1. CoHf2IrNi2Si6 [R3m, no. 160], superlattice with 1/1 periodicity: PET-OMat-S (machine-learned potential) E_f -0.55 eV per atom
2. Ti5ZnGa3 [P63/mcm]: DFT-r2SCAN E_f -0.46 eV per atom
3. Al5RuY [P4/mmm, no. 123]: DFT-r2SCAN E_f -0.56 eV per atom
4. FeS6V3 [R-3, no. 148]: DFT-r2SCAN E_f -1.02 eV per atom
5. BiCuO8P2 [P2_1/m, no. 11]: r2SCAN+U E_f -1.87 eV per atom
6. AgF6U [P4_2/mcm, no. 132]: r2SCAN+U E_f -3.13 eV per atom
7. Hf3Rh4Zn [R-3m, no. 166]: DFT-r2SCAN E_f -0.88 eV per atom
8. GeNb6Sb [P-4m2, no. 115], superlattice with 2/2 periodicity: DFT-PBEsol E_f -0.33 eV per atom
9. AsBePRb4 [Cm, no. 8]: DFT-r2SCAN E_f -0.52 eV per atom
10. GaMg2 [P-62m, no. 189]: DFT-r2SCAN E_f -0.15 eV per atom; vs experimental value: GaMg2 (P-62c): formation enthalpy = -27.2 kJ/mol (derived from measured fusion and liquid mixing enthalpies, fusion and mixing calorimetry)
11. CaLaAuNi [Amm2]: optB88-vdW (remark: doubtful: it includes the strain energy of another functional's geometry) E_f -0.46 eV per atom
12. Cu2MgMnN [P4/mmm, no. 123]: MACE-MPA-0 (machine-learned potential) (remark: not the ground state) E_f 0.05 eV per atom
13. BiS4ScTl2 [P2/m, no. 10]: r2SCAN+rVV10 E_f -1.04 eV per atom
14. Ir7Mn [Fm-3m, no. 225]: DFT-r2SCAN E_f -0.14 eV per atom
15. Fe2CoPt5Ni4 [P1]: DFT-r2SCAN E_f -0.16 eV per atom
16. BaCuO2 [P42/mmc]: r2SCANh E_f -1.85 eV per atom
17. CsGaS2 [R-3m, no. 166]: DFT-r2SCAN E_f -0.93 eV per atom
18. Be2CuGaSe4 [I-42m, no. 121]: DFT-r2SCAN E_f -0.73 eV per atom
19. Ag6F12Ra [R-3m, no. 166]: DFT-r2SCAN E_f -1.72 eV per atom
20. B4HfZr [Immm, no. 71]: DFT-r2SCAN E_f -1.06 eV per atom
21. CuNi2Se3 [P2_1/m, no. 11]: r2SCAN+rVV10 E_f -0.19 eV per atom
22. Li4Mn7O16 [R-3m, no. 166]: r2SCAN+U E_f -1.92 eV per atom
23. Ni2HfO4 [Cmcm]: r2SCAN+U E_f -2.28 eV per atom
24. HgPb2 [P-3m1, no. 164]: DFT-r2SCAN E_f 0.02 eV per atom; vs experimental value: HgPb2 (phase not stated): formation enthalpy = 0.05 kcal/mol, or 0.00072 eV/atom